Calculated properties

compound & system & method & result \\
\hline
α-Al$_{2}$O$_{3}$ & Ca–Y complex (Ca$_{Al}$–Y$_{Al}$) & r2SCAN & relative energy of the most stable configuration found at 3.85 Å separation (q = -1, closest pair set to zero) 0.22 eV \\
4H-SiC & Fe substitutional on Si (Fe$_{Si}$), Wyckoff site 2b, x = 1/3, y = 2/3, z = 0.25 & r2SCAN with HSE06 band edges & (2-/-) charge transition level above the VBM 3.13 eV; (2-/-) charge transition level below the CBM 0.01 eV \\